[DFT-r2SCAN] PtCu6Ag (No. 123): resistivity times mean free path along worst axis = 12.0 ×10⁻¹⁶ Ω m²
[DFT-r2SCAN] (Cr0.25Nb0.75)2B3 (No. 63), random mixed crystal: mixing energy = 41.5 meV/atom, interaction parameter = 0.554 eV per shared site, density = 6.76 g/cm³, volume above Vegard's law = 2.0 %
[DFT-PBEsol] ScInAl, slab model of the (11-20) surface, roughly 14 angstroms thick: lattice constant a = 3.209 Å, lattice constant b = 8.026 Å, mean distance to the nearest neighbour = 2.827 Å, height between the outermost atoms = 12.14 Å
[r2SCAN+D4] Cs2InCl5 (No. 107): lowest optical phonon at the zone centre (negative if imaginary) = 31.34 cm⁻¹, mean electronic relative permittivity = 2.524, long-wavelength refractive index (mean over directions) = 1.589, birefringence (extraordinary less ordinary index) = -0.036
[r2SCAN+U] Co2B2O5 (P-1), (10-2) surface, ending in O over O and Co2B2O: moment within spheres of topmost atoms (Co) = 2.54 μB
[DFT-PBEsol] Ta2NbV3N6 (P-6), neutral V-on-Ta antisite (site 2 of 2), 36-atom cell, from the pure elements: formation energy = 0.6 eV
[SevenNet-l3i5 (machine-learned potential)] La4InSbSe2 (No. 10): shear modulus (Hill average) = 23.72 GPa, Young's modulus (Hill average) = 62.16 GPa, Poisson's ratio (Hill average) = 0.310, longitudinal speed of sound in a polycrystal = 3.741 km/s, transverse speed of sound in a polycrystal = 1.961 km/s, elastic Debye temperature = 205.7 K
[r2SCAN+rVV10] (Y2O3)0.333(SiO2)0.387(ZrO2)0.28 glass (remark: a learned potential made the glass): electronic dielectric constant = 3.57, static dielectric constant = 15.1
[r2SCAN+rVV10] La4IrAsSe2 (No. 10): permittivity at 633 nm (ε1) = 11, permittivity at 633 nm (ε2) = 3.4
[LAK] RbCsTl2BrCl3 (No. 6) (remark: doubtful): hole mass (harmonic mean over directions) = 1.367 m_e
[TM] MgAl2Se4 (No. 121), ε_biax = +1.5% in the (001) plane: energy relative to the unstrained cell = 2.757 meV/atom, mean in-plane stress, positive in tension = 1.185 GPa
[r2SCAN+rVV10] La4BiNTe (No. 63): mean Bader basin volume (La) = 25.8 Å³, mean Bader basin volume (Bi) = 45.7 Å³, mean Bader basin volume (N) = 14.8 Å³, mean Bader basin volume (Te) = 42.0 Å³
[DFT-r2SCAN] ScTaRu2 (No. 123): states at the Fermi level = 0.18 per eV per atom
[DFT-PBEsol] In2CuAu (No. 38): formation energy = 0.0 eV/atom
[DFT-HSE06] MnSnGe2Br8 (P-1): calculated band gap = 2.7 eV
[r2SCAN+rVV10] RbAg3Br6 (No. 1): resistivity times mean free path along worst axis = 595 ×10⁻¹⁶ Ω m²
[DFT-r2SCAN] Mo4Te7Se (Cm), -3.6% biaxial strain in the (100) plane, other dimensions held (remark: doubtful): mean electron effective mass = 0.42 m_e
[DFT-r2SCAN] Fe3Co4Ge (No. 123): bulk modulus = 200 GPa
[r2SCAN+D4] CdZn2S2Se (No. 44): lowest optical phonon at the zone centre (negative if imaginary) = 55.48 cm⁻¹, mean electronic relative permittivity = 5.830, long-wavelength refractive index (mean over directions) = 2.415
[DFT-r2SCAN] La3Ir3Si (No. 12): electrons per atom (filled shells, La 5d) = 2.1, band centre from the Fermi level (filled shells, La 5d) = -2.44 eV, electrons per atom (filled shells, La 4f) = 0.2, band centre from the Fermi level (filled shells, La 4f) = -1.91 eV, electrons per atom (filled shells, Ir 5d) = 8.1, band centre from the Fermi level (filled shells, Ir 5d) = -2.50 eV
[DFT-r2SCAN] CaRu2As2 (No. 139): rms displacement along one axis at 0 K (Ca) = 0.055 Å, rms displacement along one axis at 0 K (Ru) = 0.034 Å, rms displacement along one axis at 0 K (As) = 0.037 Å
[DFT-r2SCAN] Ba3RuO6 (C2/m): net magnetic moment = 0.2 μB/atom
[r2SCAN+rVV10] C22H28Ag2N4O10S2 (P-1): elastic constant (C11) = 22.4 GPa, elastic constant (C12) = 15.8 GPa, elastic constant (C13) = 35.5 GPa, elastic constant (C22) = 19.0 GPa, elastic constant (C23) = 19.9 GPa, elastic constant (C33) = 93.2 GPa
[DFT-r2SCAN] Fe5Co2 (C2/m): states at the Fermi level = 0.38 per eV per atom